Simulation summary

formula, space group, theory, remark, result
LaNb3O6, Cm, r2SCAN, -, unit cell volume (20 atoms) 274.6 Å³
CrMoO6, P4/mmm, r2SCAN, -, unit cell volume (8 atoms) 101.8 Å³; volume per atom 12.72 Å³
Nd4Ti3O12, R-3, r2SCAN, -, "unit cell volume (hexagonal axes, 57 atoms) 679.4 Å³"
Se, P4_2/mnm, r2SCAN+D3(BJ), "doubtful: the k-mesh, or the interpolation on it, may be too coarse", unit cell volume (4 atoms) 106.6 Å³; volume per atom 26.64 Å³
Heusler Co2FeGe, Fm-3m, LDA, -, unit cell volume (16 atoms) 173.6 Å³
Ag4TiS4, I-42m, MACE-MPA-0 (machine-learned potential), -, unit cell volume 408.3 Å³; number of formula units Z 2
TaBiO5, C2/c, PBEsol, -, unit cell volume 480.6 Å³; number of formula units Z 4
LaSbSe, Pnma, r2SCAN+rVV10, -, unit cell volume 335.3 Å³; number of atoms in the cell 12
Nb15V, Cmmm, r2SCAN, -, unit cell volume 566.4 Å³; number of formula units Z 2; volume per atom 17.70 Å³
3R-AgCrO2, -, PBEsol, -, unit cell volume (hexagonal axes) 146.4 Å³; number of formula units Z 3
TiRhAg2, I4/mmm, SCAN+rVV10, -, unit cell volume (8 atoms) 122.9 Å³; volume per atom 15.36 Å³
Cs3Ag3F13, P1, r2SCAN, -, unit cell volume 374.7 Å³; number of atoms in the cell 19
Hf3Zr2C4N, R3m, MACE-MPA-0 (machine-learned potential), -, unit cell volume (hexagonal axes) 378.4 Å³; number of formula units Z 3; volume per atom 12.61 Å³
PtNi2CuCo4, P4mm, PBEsol, -, unit cell volume (8 atoms) 90.10 Å³
Hg2ZnTe3, P-3m1, PET-OMAD-S (machine-learned potential), -, unit cell volume (6 atoms) 153.5 Å³
BeGaNS, R3m, r2SCAN, -, unit cell volume (hexagonal axes) 608.2 Å³; number of atoms in the cell 48; volume per atom 12.67 Å³